Simulation summary

[PBEsol] Zr2NiPt (space group Pmc21): cell volume V = 140.3 Å³, number of atoms in the cell = 8, volume per atom = 17.54 Å³
[PBE] TaOsBe2 (space group #225): cell volume V = 191.7 Å³, number of atoms in the cell = 16